r2SCAN+SOC predicts that electrons in the conduction band of NaSn(C2O4)F·H2O in No. 2 (remark: The electrons are so heavy that they may hop rather than move in bands, which the calculation assumes) has a Seebeck coefficient at 300 K (doping 1e+18 per cm³) of -708 μV/K, a Seebeck coefficient at 300 K (doping 1e+19 per cm³) of -510 μV/K, a Seebeck coefficient at 300 K (doping 1e+20 per cm³) of -314 μV/K and a Seebeck coefficient at 300 K (doping 1e+21 per cm³) of -129 μV/K.